Computed values

Electrons in C6H10CdCl4N2 (P21/c) was studied in r2SCAN + spin-orbit coupling, where its Seebeck coefficient at 600 K (doping 1e+18 per cm³) equals -601 μV/K, its Seebeck coefficient at 600 K (doping 1e+19 per cm³) equals -403 μV/K, its Seebeck coefficient at 600 K (doping 1e+20 per cm³) equals -208 μV/K and its Seebeck coefficient at 600 K (doping 1e+21 per cm³) equals -42 μV/K. Within HSE06 + spin-orbit coupling, electrons in CsLaNb2O7 (P4/mmm) is found to have a Seebeck coefficient at 600 K (doping 1e+18 per cm³) of -576 μV/K, a Seebeck coefficient at 600 K (doping 1e+19 per cm³) of -378 μV/K, a Seebeck coefficient at 600 K (doping 1e+20 per cm³) of -189 μV/K and a Seebeck coefficient at 600 K (doping 1e+21 per cm³) of -40 μV/K. Positive charge carriers (holes) in SrMgF₄ (Cmc2₁) was studied in HSE06 + spin-orbit coupling (remark: The holes are so heavy that they may hop rather than move in bands, which the calculation assumes), where its Seebeck coefficient at 600 K (doping 1e+18 per cm³) equals 858 μV/K, its Seebeck coefficient at 600 K (doping 1e+19 per cm³) equals 660 μV/K, its Seebeck coefficient at 600 K (doping 1e+20 per cm³) equals 461 μV/K and its Seebeck coefficient at 600 K (doping 1e+21 per cm³) equals 263 μV/K. CB electrons in Ta₂O₅ (C2/m) was studied in HSE06 + spin-orbit coupling, where its Seebeck coefficient at 600 K (doping 1e+18 per cm³) equals -571 μV/K, its Seebeck coefficient at 600 K (doping 1e+19 per cm³) equals -376 μV/K, its Seebeck coefficient at 600 K (doping 1e+20 per cm³) equals -201 μV/K and its Seebeck coefficient at 600 K (doping 1e+21 per cm³) equals -91 μV/K. Within r2SCAN + spin-orbit coupling, positive charge carriers (holes) in orthorhombic CaCl₂ (Pnnm) is found to have a Seebeck coefficient at 600 K (doping 1e+18 per cm³) of 836 μV/K, a Seebeck coefficient at 600 K (doping 1e+19 per cm³) of 638 μV/K, a Seebeck coefficient at 600 K (doping 1e+20 per cm³) of 440 μV/K and a Seebeck coefficient at 600 K (doping 1e+21 per cm³) of 247 μV/K. Within HSE06 + spin-orbit coupling, CB electrons in Ba₂P₂S₆ (P2₁/c) is found to have a Seebeck coefficient at 600 K (doping 1e+18 per cm³) of -718 μV/K, a Seebeck coefficient at 600 K (doping 1e+19 per cm³) of -520 μV/K, a Seebeck coefficient at 600 K (doping 1e+20 per cm³) of -321 μV/K and a Seebeck coefficient at 600 K (doping 1e+21 per cm³) of -126 μV/K. CB electrons in HfTiO₄ (I4₁/a) was studied in r2SCAN + spin-orbit coupling, where its Seebeck coefficient at 600 K (doping 1e+18 per cm³) equals -815 μV/K, its Seebeck coefficient at 600 K (doping 1e+19 per cm³) equals -616 μV/K, its Seebeck coefficient at 600 K (doping 1e+20 per cm³) equals -418 μV/K and its Seebeck coefficient at 600 K (doping 1e+21 per cm³) equals -222 μV/K. Within r2SCAN + spin-orbit coupling, CB electrons in β-LaS₂ (remark: The undoped crystal's own electrons and holes change the coefficient by 10 μV/K or more up to 10¹⁸ per cm³ at 900 K, and the second set's often at heavier doping and lower temperature too. Those values hang on the gap, and on giving electrons and holes the same relaxation time. r2SCAN usually makes a gap too narrow. HSE06 gives these bands a gap of 1.30 eV) is found to have a Seebeck coefficient at 600 K (doping 1e+18 per cm³) of -479 μV/K, a Seebeck coefficient at 600 K (doping 1e+19 per cm³) of -284 μV/K and a Seebeck coefficient at 600 K (doping 1e+20 per cm³) of -112 μV/K. Within HSE06 + spin-orbit coupling, electrons in Y2O2(CN2) (P-3m1) is found to have a Seebeck coefficient at 600 K (doping 1e+18 per cm³) of -564 μV/K, a Seebeck coefficient at 600 K (doping 1e+19 per cm³) of -367 μV/K, a Seebeck coefficient at 600 K (doping 1e+20 per cm³) of -183 μV/K and a Seebeck coefficient at 600 K (doping 1e+21 per cm³) of -71 μV/K. CB electrons in BiGaS₃ (Ama2) was studied in HSE06 + spin-orbit coupling, where its Seebeck coefficient at 600 K (doping 1e+18 per cm³) equals -512 μV/K, its Seebeck coefficient at 600 K (doping 1e+19 per cm³) equals -318 μV/K, its Seebeck coefficient at 600 K (doping 1e+20 per cm³) equals -157 μV/K and its Seebeck coefficient at 600 K (doping 1e+21 per cm³) equals -72 μV/K. Positive charge carriers (holes) in C₅H₇O₂Tl (Iba2) was studied in r2SCAN + spin-orbit coupling (remark: The holes are so heavy that they may hop rather than move in bands, which the calculation assumes), where its Seebeck coefficient at 600 K (doping 1e+18 per cm³) equals 815 μV/K, its Seebeck coefficient at 600 K (doping 1e+19 per cm³) equals 616 μV/K, its Seebeck coefficient at 600 K (doping 1e+20 per cm³) equals 418 μV/K and its Seebeck coefficient at 600 K (doping 1e+21 per cm³) equals 218 μV/K. Within HSE06 + spin-orbit coupling, positive charge carriers (holes) in α-BeI₂ (Ibam) is found to have a Seebeck coefficient at 600 K (doping 1e+18 per cm³) of 620 μV/K, a Seebeck coefficient at 600 K (doping 1e+19 per cm³) of 424 μV/K, a Seebeck coefficient at 600 K (doping 1e+20 per cm³) of 244 μV/K and a Seebeck coefficient at 600 K (doping 1e+21 per cm³) of 113 μV/K.